Simulation summary

Na2InVBr6 (P1) | r²SCAN+U+rVV10 | quadrupole coupling size (V): 8.06 MHz | highest NQR line (V): 1.68 MHz
NaPt3B (P6/mmm, no. 191) | PBEsol | density of states within about 0.2 eV of the Fermi level: 0.296 states/eV per atom